Simulation summary

Li2SO4 in I-42d, element: Li, temperature: 600, vacancies: 2
functional: PET-MAD, by classical dynamics
base-10 logarithm of the lithium ion conductivity (or its upper limit) at 600 K with 2% vacancies on the lithium sublattice from molecular dynamics using a universal machine-learning potential: -0.38 S/cm
activation energy for Li diffusion with 2% Li vacancies from MD with a universal potential: 0.59 eV